Simulation summary

crystal; space group; system; method; result
Nb-Mo-Rh-Pt compound Nb2Mo4RhPt; Pmmm; -; SCAN; density of states within about 0.2 eV of the Fermi energy 1.208 states/eV per atom
Pd-Au-Cu-Sn compound Pd4AuCuSn2; Pmmm; -1.5% equibiaxial strain in (001); DFT-HSE06; "density of states within about 0.2 eV of the Fermi energy 0.426 states/eV per atom; total energy per atom referenced to zero strain 4.117 meV atom⁻¹; average in-plane stress (tensile positive) -2.849 GPa"
In-Au-Sn compound In3Au4Sn; Im-3m; -; OFR2; density of states within about 0.2 eV of the Fermi energy 0.377 states/eV per atom
Ti2MoCu6; P6/mmm; at 4.5 GPa; DFT-r2SCAN; density of states within about 0.2 eV of the Fermi energy 0.353 states/eV per atom
Nb4W5Mo; P4/mmm; -1.6% uniaxial strain along [100]; DFT-PBEsol; "density of states within about 0.2 eV of the Fermi energy 0.494 states/eV per atom; total energy per atom referenced to zero strain 4.964 meV atom⁻¹; uniaxial stress σ (positive in tension) -5.835 GPa"
ZrTiS2Se2; P-3m1; at 6 gigapascals; SG4; density of states within about 0.2 eV of the Fermi energy 0.224 states/eV per atom
La2NiAl4Ge2; I4/mmm; (100) surface, 4.2 Å film; DFT-r2SCAN; density of states within about 0.2 eV of the Fermi energy 0.560 states/eV per atom
Sr-Rh-Sn compound SrRh3Sn2; P6mm; cell parameters taken from CaRh3Sn2; DFT-PBEsol; "density of states within about 0.2 eV of the Fermi energy 0.535 states/eV per atom; directionally averaged bare plasma frequency 4.607 eV; in-plane Drude plasma frequency 2.668 eV; Drude plasma frequency for light polarized along c 7.031 eV; directionally averaged resistivity–mean free path product 14.45 10⁻¹⁶ Ω m²; ab-plane ρ × λ 31.91 10⁻¹⁶ Ω m²"
Ti2AgCuGa2; P-6m2; at 12 GPa; DFT-r2SCAN; density of states within about 0.2 eV of the Fermi energy 0.761 states/eV per atom
Au-In-Sn compound Au2In4Sn; I4mm; [001] axis strained uniaxially by -3.6%; TASK; density of states within about 0.2 eV of the Fermi energy 0.389 states/eV per atom
HfZrTaS6; P3m1; at 1 GPa; HSE06+D3(BJ); density of states within about 0.2 eV of the Fermi energy 0.206 states/eV per atom
TaSiP; P4/nmm; -; TASK; density of states within about 0.2 eV of the Fermi energy 0.198 states/eV per atom
MnRuRhGe; F-43m; -3% biaxial strain in the (001) plane; DFT-r2SCAN; "density of states within about 0.2 eV of the Fermi energy 0.515 states/eV per atom; mean carrier speed at the Fermi energy 2.856 10⁵ m/s; DOS spin polarization near EF 88.89 %; largest single-site spin moment (m_max) 3.523 μB; total energy per atom referenced to zero strain 24.64 meV atom⁻¹; average in-plane stress (tensile positive) -9.595 GPa"
Hf-Rh-Pb compound Hf6RhPb2; P-62m; [0001] axis strained uniaxially by +2%; vdW-DF-C09; density of states within about 0.2 eV of the Fermi energy 0.897 states/eV per atom
copper titanium arsenide CuTi2As3; P-4m2; -; DFT (LDA); density of states within about 0.2 eV of the Fermi energy 0.546 states/eV per atom
Ni2SnTe2; -; sheet, two layers, turned 180°, Te over Sn; rev-vdW-DF2; density of states within about 0.2 eV of the Fermi energy 0.633 states/eV per atom